Simulation summary

Task: estimate the DFT (LDA) result for Al2NbTi (Fm-3m).
Answer: conventional cell volume 251.3 Å³ and number of atoms in the cell 16

Q: What does r²SCAN+rVV10 give for CrZn2S4 (Fd-3m)?
A: The unit cell volume (56 atoms) is 1006 Å³ and the volume per atom is 17.96 Å³.

Task: estimate the PET-MAD-S 1.6 (machine-learned potential) result for Cd4SSe2Te (Pm).
Answer: volume of the unit cell 235.3 Å³, number of formula units Z 1 and volume per atom 29.42 Å³

Q: What does DFT-r2SCAN give for MgCu2InGaS5 (Cm)?
A: The unit-cell volume (20 atoms) is 408.1 Å³ and the volume per atom is 20.40 Å³.

Q: What does DFT-PBE give for tungsten digermanide (WGe2) (I4/mmm)?
A: The unit cell volume (6 atoms) is 92.54 Å³.

Q: What does r²SCAN+rVV10 give for Ba5B3O9Br (Pnma)?
A: The unit cell volume (Z = 4) is 1202 Å³.

Q: What does DFT-PBE give for NiCoSi2 (Pmn2_1)?
A: The unit cell volume (Z = 2) is 95.68 Å³.

Q: What does DFT-r2SCAN give for Sn3ScAs4 (Pm-3m)?
A: The unit cell volume (8 atoms) is 184.8 Å³ and the volume per atom is 23.10 Å³.

Q: What does AM05 give for LiNO2 (Imm2)?
A: The unit cell volume (Z = 2) is 83.50 Å³ and the volume per atom is 10.44 Å³.

Task: estimate the DFT-r2SCAN result for Au4Ba3 (R-3).
Answer: conventional cell volume (hexagonal axes, 42 atoms) 1290 Å³

Task: estimate the DFT-r2SCAN result for Ag2Pb (P6/mmm).
Answer: unit-cell volume 65.30 Å³, number of atoms in the cell 3 and volume per atom 21.77 Å³

Q: What does DFT-r2SCAN give for Sc2YTe (Cmcm)?
A: The volume of the conventional unit cell is 410.1 Å³ and the number of atoms in the cell is 16.

Q: What does GAM give for CdMgSe2 (R3m)?
A: The unit-cell volume (hexagonal axes) is 353.4 Å³ and the number of formula units Z is 3.

Task: estimate the DFT-r2SCAN result for TiSn3O8 (P3m1).
Answer: cell volume 330.5 Å³ and number of formula units Z 1

Q: What does vdW-DF-cx give for RbCuMnN2 (P-4m2)?
A: The unit cell volume is 79.84 Å³ and the number of atoms in the cell is 5.

Task: estimate the rev-vdW-DF2 result for Cd2Si2P3I3 (Cm).
Answer: cell volume 500.3 Å³ and number of formula units Z 2

Q: What does DFT-PBE give for Mg4S3Te (Amm2)?
A: The volume of the conventional unit cell is 409.6 Å³, the number of formula units Z is 2 and the volume per atom is 25.60 Å³.

Task: estimate the DFT-r2SCAN result for Sc6AsP2Sb2Bi (C2/m).
Answer: unit-cell volume 540.4 Å³ and number of formula units Z 2

Q: What does r²SCAN+rVV10 give for YLiCl2 (P6_3/mmc)?
A: The volume of the unit cell (Z = 2) is 154.7 Å³.

Q: What does DFT-r2SCAN give for CdZn3Se2Te2 (R3m)?
A: The cell volume V (hexagonal axes) is 651.0 Å³ and the number of atoms in the cell is 24.

Task: estimate the PET-MAD-S 1.6 (machine-learned potential) result for Al4CuPtY2 (Amm2).
Answer: unit cell volume 297.1 Å³ and number of formula units Z 2

Q: What does MS0 give for CaAl2Si2O8 (P-3)?
A: The unit cell volume is 168.0 Å³, the number of formula units Z is 1 and the volume per atom is 12.92 Å³.

Task: estimate the rev-vdW-DF2 result for HoSCl (Pmmn).
Answer: unit cell volume (Z = 2) 157.0 Å³

Q: What does r²SCAN+rVV10 give for Zn2HgMg2Se5 (I-4m2)?
A: The volume of the unit cell (20 atoms) is 501.6 Å³.